## V5B12 (C2/m)
DFT (r2SCAN) results
formation energy: -0.7 eV per atom

## NiIr3 (Pmmm)
DFT (r2SCAN) results
formation energy: 0.0 eV per atom

## AgLiCdSiS4 (I-4)
DFT (r2SCAN) results
formation energy: -0.9 eV per atom

## GeOF2 (P21)
r2SCAN+rVV10 results
formation energy: -2.3 eV per atom

## Rb2CaCl4 (I4/mmm)
DFT-PBEsol results
formation energy: -2.2 eV per atom

## SrIrGe2 (R-3m)
vdW-DF3-opt1 results
formation energy: -0.6 eV per atom

## Y2V2Si2C (C2/m)
DFT (r2SCAN) results
formation energy: -0.7 eV per atom

## HgGa2Br8 (C2/c)
r2SCAN+rVV10 results
formation energy: -0.8 eV per atom